First-principles data

Calculations on BaIn₂Ga₂ [I4/mmm] with phonons alone in r²SCAN, at 300 K yield an electronic mean free path ℓ at T = 300 K calculated with r²SCAN of 14.9 nm.

With phonons alone in r²SCAN, at 300 K, we obtain for YMgHg₂ [Fm3̄m] an electronic mean free path ℓ at T = 300 K calculated with r²SCAN of 13.9 nm.

Calculations on half-Heusler MgCuBi [F4̄3m] with phonons alone in r²SCAN, at 300 K yield an electronic mean free path ℓ at T = 300 K calculated with r²SCAN of 20.9 nm.

Calculations on La₄P₃Se [Pm3̄m] with phonons alone in r²SCAN, at 300 K yield an electronic mean free path ℓ at T = 300 K calculated with r²SCAN of 12.5 nm.

Calculations on MgRhTe [F-43m] with phonons alone in r²SCAN, at 300 K yield an electronic mean free path ℓ at T = 300 K calculated with r²SCAN of 6.1 nm.

With phonons alone in r²SCAN, at 300 K, we obtain for LaI (lanthanum monoiodide) [R3̄m] an electronic mean free path ℓ at T = 300 K calculated with r²SCAN of 7.4 nm.

With phonons alone in r²SCAN, at 300 K, we obtain for LiPd₅Se [P4/mmm] an electronic mean free path ℓ at T = 300 K calculated with r²SCAN of 11.2 nm.

With phonons alone in r²SCAN, at 300 K, we obtain for Pd2AgBi [Fm-3m] an electronic mean free path ℓ at T = 300 K calculated with r²SCAN of 5.7 nm.